DFT results

Within EAM (force field), Pt₂FeNi in Imm2 (remark: doubtful: it relaxed to a cell whose proportions differ from the given one's by over 8%) is found to have a cell volume V (Z = 2) of 97.90 Å³.
Ag8Cu in P-3m1 was studied in EAM (force field), where its volume of the conventional unit cell equals 149.7 Å³ and its number of formula units Z equals 1.
Within PET-OMAD-S (machine-learned potential), ordered Ba₀.₅Sr₀.₅LaNiO₄ in Amm2 is found to have a unit cell volume (28 atoms) of 369.3 Å³.
Within DFT (r2SCAN), Ag₂HgGeTe₄ in I4̄2m is found to have a unit cell volume (Z = 2) of 516.6 Å³.
Within DFT (r2SCAN), Sr2Mg2Zn3CuSi4 in Cm is found to have a volume of the unit cell of 471.3 Å³ and a number of formula units Z of 2.
Within r2SCAN+rVV10, face-centered cubic lithium is found to have a unit cell volume of 83.74 Å³ and a number of atoms in the cell of 4.
Within DFT (PBEsol), Hf3Pt2PdAl3 in P-62m is found to have a cell volume (Z = 1) of 154.0 Å³.
Within DFT (r2SCAN), Sc₃B₅As₈ in Pm is found to have a cell volume of 283.6 Å³ and a number of atoms in the cell of 16.